Calculations on amorphous SiO2/HfO2 with a mixed-oxide dipole layer (75% Sc, 25% Mo) with r2SCAN (remark: a learned potential made the glass) yield a threshold voltage shift of -0.052 V, a change in thickness on adding the layer of 2.68 Å and an E_form per cation w.r.t. crystalline oxide of 0.107 eV.

Calculations on a-SiO2/largely crystalline HfO2 with a mixed TiO_x–GeO_x layer (75% Ti, 25% Ge) with r2SCAN (remark: a learned potential made the glass) yield a threshold voltage shift of -0.078 V, a change in thickness on adding the layer of 2.517 Å and an E_form per cation w.r.t. crystalline oxide of 0.253 eV.